Simulation summary

formula; symmetry; case; theory; mean isomer shift against NpAl2 [mm/s]
Np2N3; Ia-3; 237Np Mössbauer spectrum; DFT-r2SCAN; -19